Simulation summary

We ran DFT (r2SCAN) on ScB9N (R-3m) (remark: metallic, and in good metals electrons carry most of the heat) and found that its bulk over shear modulus is 1.37, its longitudinal sound speed is 12.4 km/s, its transverse sound speed is 7.54 km/s, its mean sound speed is 8.33 km/s, its Debye temperature is 1246 K and its minimum lattice thermal conductivity is 3.9 W/(m K). We ran DFT (r2SCAN) on NbRhIn (P6$_{3}$/mmc) and found that its interband ε2 (0.5 eV) is 15, its interband ε2 (0.75 eV) is 17, its interband ε2 (1 eV) is 48, its interband ε2 (1.25 eV) is 49, its interband ε2 (1.5 eV) is 40 and its interband ε2 (2 eV) is 29. When Zr$_{5}$NbN$_{6}$ (C2/m) is calculated with DFT (r2SCAN), the interband ε2 (3 eV) is 1.6 and the interband ε2 (5 eV) is 4.0. We ran hybrid DFT (HSE06) on monoclinic CoSeO3·H2O (P21/c) and found that its calculated least direct gap is 4.71 eV.